crystal	symmetry	system	theory	hydrogen adsorption energy in the random phase approximation [eV]
BaPd2Ge	Pmmn	(001) surface	RPA, on RPBE's structures	-0.15